| Crystal | Space group | Theory | Result |
|---|---|---|---|
| tetragonal CuPdLaGe₂ | #129 | r2SCAN | volume 19 Å³ per atom |
| P63/mmc GaSe(0001) on P-31m CdAs2O6(10-11) | - | r²SCAN+rVV10 | work of separation 0.32 J/m²; shortest distance across 2.96 Å; interface dipole -0.47 eV |